Calculated properties

* NaUBr5 in C2/c, monoclinic: r2SCAN+U volume 36.6 Å³/atom
* theta-Al2O3 in C2/m, monoclinic, complex formed by a H interstitial and a H interstitial: HSE06 hybrid DFT binding energy (positive if they attract) (H_i(+1) + H_i(+1) → H_i–H_i(+2)) -0.44 eV, binding energy (positive if they attract) (H_i(-1) + H_i(+1) → H_i–H_i(0)) 1.34 eV, binding energy (positive if they attract) (H_i(-1) + H_i(-1) → H_i–H_i(-2)) -0.10 eV
* CsBa2Au3 in Cmcm, orthorhombic: r2SCAN meta-GGA net moment 0.00 μB/atom
* EuB2H6 in C2/m, monoclinic: r2SCAN + SOC spin magnetisation 1.06 T